r2SCAN gives Na₂Fe₂OSe₂ in No. 139 a total magnetic moment of 0.00 μB/formula unit.
r2SCAN gives ScNi4Cu in F-43m (remark: the magnetic order is undecided) a total magnetic moment of 0.89 μB/formula unit.
r2SCAN predicts that Sc₃P₂S in No. 164 has a total magnetic moment of 0.00 μB/formula unit.
PBEsol predicts that MnNi₂P in No. 225 (remark: another spin order may be lower) has a total magnetic moment of 3.82 μB/formula unit.